Calculated properties

Calculations on the H(i) defect in Mg2SnSe3 (C2/c) with r2SCAN, against HSE06's band edges yield an EC − ED of 0.98 eV, an acceptor ionisation energy (EA − EV) of 0.18 eV, a deepest defect energy level (above the VBM or below the CBM, whichever is closer) of 0.18 eV and a defect formation energy of interstitial hydrogen in the +1 charge state for EF at the top of the valence band of 1.92 eV.

Calculations on Sr3Sn4Sb (I4/mcm) with DFT (r2SCAN) yield a Bader volume averaged over Sr sites of 21.0 Å3, a Bader volume averaged over Sn sites of 36.8 Å3 and a Bader volume averaged over Sb sites of 47.3 Å3.

With DFT (r2SCAN), we obtain for In2Si2O7 (Fd-3m) a static dielectric constant κ of 18.2.

With r2SCAN+rVV10, we obtain for Tl4NpS4 (C2/m) a hole effective mass at 10° from the a axis of 0.50 m₀, a hole effective mass along b of 0.71 m₀ and a hole effective mass at 10° from the normal to the ab plane of 3.9 m₀.

Calculations on FeRh3Al4 (P4/mmm) with DFT (r2SCAN) yield a Curie–Weiss θ of -327 K.

With hybrid DFT (HSE06), we obtain for the CsTbSiS4(011) surface (P212121) (S (out of 3 S) termination above a half layer of Tb, S, Si, 2 S (out of 3 S) and Cs, from the bulk band edges) (remark: 4f levels left out) a VBM depth below vacuum of 6.44 eV.

Calculations on Y2H4Se (R-3m) with DFT (r2SCAN) yield an energy above the hull (EAH) of 0.0 meV per atom, a cohesive energy of 4.00 eV per atom and a mass density of 4.92 g/cm³.

Calculations on holes in the valence band of ZrOTe (P4/nmm) with HSE06 with spin–orbit coupling yield a Seebeck coefficient S at room temperature and doping concentration 1e+18 cm⁻³ of 410 μV K⁻¹, a Seebeck coefficient S at room temperature and doping concentration 1e+19 cm⁻³ of 222 μV K⁻¹, a Seebeck coefficient S at room temperature and doping concentration 1e+20 cm⁻³ of 105 μV K⁻¹ and a Seebeck coefficient S at room temperature and doping concentration 1e+21 cm⁻³ of 50 μV K⁻¹.

Calculations on ZnPo (F-43m) with r2SCAN+rVV10 shifted to the HSE06 gap yield a long-wavelength index of refraction of 3.31, an ion-clamped dielectric constant of 11.0, an index of refraction at 589 nm of 3.62, a direct optical absorption onset E_onset at 1 μm⁻¹ of 0.59 eV, a calculated E_onset − Eg of 0.05 eV and a direct optical absorption onset E_onset at 10 μm⁻¹ of 2.16 eV.

Calculations on the Ir(Cu) defect in Ti4Cu2O (Fd-3m) (1/8 substitution) with DFT (PBEsol) yield a substitutional energy of -1.44 eV.

With DFT (r2SCAN), we obtain for Ba4BiSn3O12 (Im-3m) a number of electrons in occupied 5p states per Ba atom of 5.9, a mean energy of the filled barium 5p states measured from the Fermi level of -11.90 eV, a number of electrons in occupied 6s states per Bi atom of 1.3, a mean energy of the filled bismuth 6s states measured from the Fermi level of -8.92 eV, a number of electrons in occupied 6p states per Bi atom of 1.2 and a mean energy of the filled bismuth 6p states measured from the Fermi level of -5.58 eV.

With DFT (r2SCAN), we obtain for MnRh7 (Fm-3m) a volume of 13.7 Å³/atom.

Calculations on Ti3Sn (Pm-3m) with r2SCAN with spin–orbit coupling yield a Ti orbital magnetic moment (spin quantization axis along a) of -0.014 Bohr magnetons and a Sn orbital magnetic moment (spin quantization axis along a) of -0.002 Bohr magnetons.

Calculations on a two-dimensional crystal of ordered MoS1.2Se0.8 (Cm) (layer number N = 1) with HSE06+D3(BJ) yield a surface electron affinity of 4.03 eV.

Calculations on Mg2Au3In (P4/mmm) with DFT (r2SCAN) yield a volume of 18.4 Å³/atom.

Calculations on SrAl4C2N2 (P42/m) with hybrid DFT (HSE06) yield a calculated smallest direct band-gap energy Eg,dir of 2.09 eV.